DFT results

According to r2SCAN meta-GGA, Ni₂WZn [P4/mmm] has a mean W Bader volume of 14.2 Å^3, a mean Ni Bader volume of 11.8 Å^3 and a mean Zn Bader volume of 11.3 Å^3.
According to r2SCAN meta-GGA, Cu₂MgS₂Se₂Si [Fmm2] has a mean Cu Bader volume of 14.6 Å^3, a mean Mg Bader volume of 6.7 Å^3, a mean Si Bader volume of 7.4 Å^3, a mean Se Bader volume of 31.4 Å^3 and a mean S Bader volume of 27.6 Å^3.
According to r2SCAN meta-GGA, NbTa₂W [P4/mmm] has a mean Ta Bader volume of 16.5 Å^3, a mean Nb Bader volume of 16.1 Å^3 and a mean W Bader volume of 20.4 Å^3.
At the r2SCAN meta-GGA level, Ta2NbGe6 [C222] shows a mean Ta Bader volume of 14.9 Å^3, a mean Nb Bader volume of 14.4 Å^3 and a mean Ge Bader volume of 16.7 Å^3.
According to r2SCAN meta-GGA, Bi₂Mg₂Pd [Ibam] has a mean Mg Bader volume of 7.6 Å^3, a mean Pd Bader volume of 24.2 Å^3 and a mean Bi Bader volume of 40.7 Å^3.
According to r2SCAN meta-GGA, Rh₃ZnZr₂ [P-3m1] has a mean Zr Bader volume of 12.6 Å^3, a mean Rh Bader volume of 19.8 Å^3 and a mean Zn Bader volume of 12.9 Å^3.
At the r2SCAN+rVV10 level, C₁₀H₁₇N₃PbS₂ [P-1] shows a mean N Bader volume of 12.7 Å^3, a mean H Bader volume of 5.6 Å^3, a mean Pb Bader volume of 24.7 Å^3, a mean C Bader volume of 9.7 Å^3 and a mean S Bader volume of 28.6 Å^3.
At the r2SCAN meta-GGA level, YSc2In9 [P4/mmm] shows a mean Y Bader volume of 17.1 Å^3, a mean Sc Bader volume of 13.4 Å^3 and a mean In Bader volume of 26.2 Å^3.